Computed values

Compound & Space group & System & Theory & Result \\
\hline
BaCa4Au5 & P4/mmm & - & r²SCAN & electric field gradient V$_{zz}$ at Ba -10.8 ×10²¹ V/m²; asymmetry parameter η of the Ba EFG tensor 0.00; absolute value of the nuclear quadrupole coupling constant of barium 61.7 MHz; highest Ba NQR frequency 30.8 MHz \\
GaB$_2$NAs$_2$ & P3m1, No. 156 & at 6 GPa & r²SCAN & volume per atom 13 Å3/atom \\
AlIr$_2$O$_6$ & P321, No. 150 & neutral O-site vacancy (V$_{\mathrm{O}}$), O-rich chemical potentials & r²SCAN & ΔE$_f$ 3.9 eV \\
Li3TlPa4S12 & Im-3 & - & r²SCAN & 3p-projected electron count per S site in the occupied bands 4.5; occupied S 3p band centre relative to the VBM -1.46 eV \\